DFT results

AgZnGaSe3 (space group Cm) by r²SCAN -> formation energy -0.62 eV/atom